Calculated properties

Task: estimate the r²SCAN result for Ca1 Hf1 O3 (space group I4/mcm).
Answer: electron effective mass 0.84 mₑ

Q: What does r²SCAN give for Y3Mg4Pd4 (space group Immm)?
A: The ΔH$_f$ is -0.65 eV/atom.

Task: estimate the PBEsol+DMFT result for Fe2PtPd3Rh2 (space group Pmmm).
Answer: largest local d moment surviving at long times in the paramagnet 2.883 μB and instantaneous d-shell moment (maximum over sites) 3.029 μB

Q: What does r2SCAN with spin–orbit coupling give for valence-band holes in Ba1 Bi2 O6 (space group Fddd)?
A: The maximum power factor per unit relaxation time (PF/τ) at 300 K is 6.1 ×10¹⁰ W/(m K² s) and the maximum power factor per unit relaxation time (PF/τ) at 600 K is 13 ×10¹⁰ W/(m K² s).

Q: What does r2SCAN with spin–orbit coupling give for valence-band holes in Ba2 O5 Sc2 (space group P4/mmm)?
A: The thermopower S with 1e+18 carriers/cm³ at 300 K is 599 uV/K, the thermopower S with 1e+19 carriers/cm³ at 300 K is 401 uV/K, the thermopower S with 1e+20 carriers/cm³ at 300 K is 208 uV/K and the thermopower S with 1e+21 carriers/cm³ at 300 K is 83 uV/K.

Task: estimate the HSE result for the silicon–vacancy complex (Si$_{\mathrm{In}}$–V$_{\mathrm{In}}$) in CuAu-I ordered InGaAs$_2$ (space group P-4m2) (compositionally ordered alloy) (remark: another spin is within 0.1 eV).
Answer: net magnetic moment of the defect with charge 0 2 μB

Q: What does r²SCAN give for Co1 Nb2 (310) (space group I4/mcm) (spin-unpolarized)?
A: The work function φ is 4.03 eV.

Task: estimate the r²SCAN result for Al1 Au1 Sr2 (space group P2$_1$/m).
Answer: N_4d(E$_F$) of Sr in states/(eV·Sr atom) 0.55, N_5d(E$_F$) of Au in states/(eV·Au atom) 0.071 and N_3p(E$_F$) of Al in states/(eV·Al atom) 0.91